Simulation summary

MoPd4 in #87 by r2SCAN meta-GGA => SC gap 0.026 meV, London penetration depth λL 56 nm, coherence length in the superconducting state 1900 nm, electronic heat capacity coefficient renormalised by electron-phonon coupling 16 mJ/(K² mol of formula units), sum of the spin-up and spin-down DOS at the Fermi energy 1.00 per eV per atom, plasma frequency ωp 4.1 eV
MgZn2-type ThTc2 by PBEsol + SOC => SC gap 0.36 meV, relative spread of the superconducting gap 29 %, London penetration depth λL 73 nm, coherence length in the superconducting state 120 nm, electronic heat capacity coefficient renormalised by electron-phonon coupling 9.4 mJ/(K² mol of formula units), sum of the spin-up and spin-down DOS at the Fermi energy 0.80 per eV per atom
La3Te2S in P-3m1 by r2SCAN meta-GGA => SC gap 0.064 meV, London penetration depth λL 65 nm, coherence length in the superconducting state 1100 nm, electronic heat capacity coefficient renormalised by electron-phonon coupling 14 mJ/(K² mol of formula units), sum of the spin-up and spin-down DOS at the Fermi energy 0.68 per eV per atom, plasma frequency ωp 3.7 eV
LaRu2As2 in I4/mmm by r2SCAN meta-GGA => SC gap 1.1 meV, relative spread of the superconducting gap 80 %, London penetration depth λL 73 nm, coherence length in the superconducting state 40 nm, electronic heat capacity coefficient renormalised by electron-phonon coupling 13 mJ/(K² mol of formula units), sum of the spin-up and spin-down DOS at the Fermi energy 0.47 per eV per atom
TiNb5Ir2 in #115 by r2SCAN meta-GGA => SC gap 0.024 meV, London penetration depth λL 55 nm, coherence length in the superconducting state 2900 nm, electronic heat capacity coefficient renormalised by electron-phonon coupling 14 mJ/(K² mol of formula units), sum of the spin-up and spin-down DOS at the Fermi energy 0.54 per eV per atom, plasma frequency ωp 4.2 eV
TiNb3Ir4 in P4/mmm by PBEsol + SOC => SC gap 0.96 meV, relative spread of the superconducting gap 82 %, London penetration depth λL 48 nm, coherence length in the superconducting state 55 nm, electronic heat capacity coefficient renormalised by electron-phonon coupling 29 mJ/(K² mol of formula units), sum of the spin-up and spin-down DOS at the Fermi energy 0.78 per eV per atom
YHg3 in #194 by r2SCAN meta-GGA => SC gap 0.16 meV, relative spread of the superconducting gap 21 %, London penetration depth λL 48 nm, coherence length in the superconducting state 590 nm, electronic heat capacity coefficient renormalised by electron-phonon coupling 6.8 mJ/(K² mol of formula units), sum of the spin-up and spin-down DOS at the Fermi energy 0.45 per eV per atom
HfTi3N4 in #65 by r2SCAN meta-GGA => SC gap 2.0 meV, relative spread of the superconducting gap 38 %, London penetration depth λL 38 nm, coherence length in the superconducting state 40 nm, electronic heat capacity coefficient renormalised by electron-phonon coupling 14 mJ/(K² mol of formula units), sum of the spin-up and spin-down DOS at the Fermi energy 0.41 per eV per atom
Zr4NiP in #124 by r2SCAN meta-GGA => SC gap 0.37 meV, relative spread of the superconducting gap 50 %, London penetration depth λL 91 nm, coherence length in the superconducting state 92 nm, electronic heat capacity coefficient renormalised by electron-phonon coupling 18 mJ/(K² mol of formula units), sum of the spin-up and spin-down DOS at the Fermi energy 0.81 per eV per atom
Mo2Zn9Ga3 in #164 by r2SCAN meta-GGA => SC gap 0.021 meV, London penetration depth λL 55 nm, coherence length in the superconducting state 4700 nm, electronic heat capacity coefficient renormalised by electron-phonon coupling 11 mJ/(K² mol of formula units), sum of the spin-up and spin-down DOS at the Fermi energy 0.24 per eV per atom, plasma frequency ωp 4.2 eV
Y5Ru2 in #15 by r2SCAN meta-GGA => SC gap 0.12 meV, London penetration depth λL 130 nm, coherence length in the superconducting state 250 nm, electronic heat capacity coefficient renormalised by electron-phonon coupling 19 mJ/(K² mol of formula units), sum of the spin-up and spin-down DOS at the Fermi energy 0.75 per eV per atom, plasma frequency ωp 1.8 eV
RhGa4Al in I4/mcm by r2SCAN meta-GGA => SC gap 0.98 meV, relative spread of the superconducting gap 36 %, London penetration depth λL 65 nm, coherence length in the superconducting state 60 nm, electronic heat capacity coefficient renormalised by electron-phonon coupling 10 mJ/(K² mol of formula units), sum of the spin-up and spin-down DOS at the Fermi energy 0.39 per eV per atom